MgHf2C in P63/mmc, on the lattice of MgTi2C | DFT-r2SCAN | theoretical band-gap energy 0.00 eV
LiSrCuO₂ in P1̄ | DFT-r2SCAN | theoretical band-gap energy 2.47 eV